First-principles data

We ran MN15-L on TiPt in P4/nmm and found that its calculated VBM–CBM gap is 0.00 eV.

When BiMg2Ba2SbH2 in P21/m (m/n superlattice, m = 2, n = 2) is calculated with HSE06, the calculated VBM–CBM gap is 1.34 eV.